Simulation summary

[r²SCAN+rVV10+SOC] Cd1 Cu3 (space group Pm-3m): unit cell volume (Z = 1) = 53.37 Å³, volume per atom = 13.34 Å³
[GAM] PbFCl-type GdOCl: volume of the conventional unit cell = 110.8 Å³, number of formula units Z = 2
[GGA-PBEsol] TaNbGeSi3 (space group P4mm): unit-cell volume = 88.80 Å³, number of formula units Z = 1, volume per atom = 14.80 Å³
[PBEsol+D3(BJ)] In (space group Pm-3m): cell volume = 25.67 Å³, number of atoms in the cell = 1
[r²SCAN] ScNi4Si (space group P-6m2): unit cell volume = 76.08 Å³, number of atoms in the cell = 6, volume per atom = 12.68 Å³
[r²SCAN] B3 Rh4 Ru3 (space group P63mc): unit cell volume (20 atoms) = 229.2 Å³, volume per atom = 11.46 Å³
[r²SCAN+U] SrPuO3 (space group Pnma): unit cell volume = 314.8 Å³, number of formula units Z = 4, volume per atom = 15.74 Å³
[HSE] O4 Sn3 Sr1 (space group P-62c): unit cell volume (16 atoms) = 291.8 Å³, volume per atom = 18.24 Å³
[GGA-PBEsol] P2 W1 (space group C2/m): conventional cell volume = 173.5 Å³, number of atoms in the cell = 12, volume per atom = 14.46 Å³
[r²SCAN+SOC] Ge2 Mg4 Pd1 Pt1 (space group P-6m2): conventional cell volume = 141.4 Å³, number of atoms in the cell = 8, volume per atom = 17.67 Å³
[PET-MAD-S 1.6+D3(BJ) (machine-learned potential)] C14H14N4O4 (space group P-1): cell volume V (36 atoms) = 332.3 Å³
[PET-OMAD-S (machine-learned potential)] In1 Pd1 (space group P63/mmc): unit cell volume = 79.58 Å³, number of formula units Z = 2
[PET-OMAD-S+D3(BJ) (machine-learned potential)] As1 Cd2 I1 (space group P3m1): unit-cell volume (4 atoms) = 124.5 Å³
[GGA-PBEsol] NP-LaPdSn: unit cell volume (12 atoms) = 283.4 Å³
[HISS+SOC] Ni1 Pt1 Si1 (space group P4/nmm): cell volume (Z = 2) = 73.91 Å³, volume per atom = 12.32 Å³
[GGA-PBE] Fe4Te3S5 (space group R3): unit cell volume (hexagonal axes, 36 atoms) = 573.5 Å³
[r²SCAN] As4 Ge3 Pt7 Ti6 (space group R3): unit-cell volume (hexagonal axes) = 1099 Å³, number of formula units Z = 3
[r²SCAN] CoNiPd4 (space group Cmmm): cell volume = 165.1 Å³, number of atoms in the cell = 12
[r²SCANh] Ba16 Fe1 Mo8 O48 Sc7 (space group I4/mmm): conventional cell volume (Z = 2) = 2178 Å³
[GGA-PBEsol] Hf1 Nb1 Tc1 Ti1 (space group F-43m): unit-cell volume = 266.7 Å³, number of formula units Z = 4
[GGA-PBE] B1 Cu1 Li2 (space group P-3m1): unit cell volume = 102.2 Å³, number of formula units Z = 2
[HSE06+D3] Li2Zn2Se3 (space group R-3m): cell volume (hexagonal axes) = 412.6 Å³, number of formula units Z = 3, volume per atom = 19.65 Å³
[GGA-PBE] In3 Na2 Pb1 Sn2 (space group Pmmm): conventional cell volume (8 atoms) = 215.6 Å³, volume per atom = 26.95 Å³
[GGA-PBE] Li1 Nb1 S3 (space group R3c): conventional cell volume (hexagonal axes) = 588.6 Å³, number of formula units Z = 6
[BLYP] tetragonal Mn2B (space group I4/mcm): unit cell volume (Z = 4) = 110.8 Å³
[r²SCAN+rVV10] Mg1 Sn3 Te4 (space group Pm-3m): unit cell volume (8 atoms) = 243.1 Å³
[GGA-PBE] C1 N2 Nb2 Ti1 (space group I4mm): cell volume (Z = 2) = 127.4 Å³
[r²SCAN+rVV10] Bi3 Ga1 Se6 (space group P3m1): cell volume (Z = 1) = 281.9 Å³
[vdW-DF2] α-AgGaO2: cell volume V (hexagonal axes) = 160.2 Å³, number of formula units Z = 3
[r²SCAN+rVV10] Pa1 S3 (space group P21/m): unit cell volume (16 atoms) = 365.1 Å³
[PET-OMat-S (machine-learned potential)] Ge3 Si1 (space group P3m1): volume of the conventional unit cell = 183.0 Å³, number of formula units Z = 2, volume per atom = 22.87 Å³
[SCAN] In2 Ir1 (space group Fm-3m): unit cell volume = 250.1 Å³, number of formula units Z = 4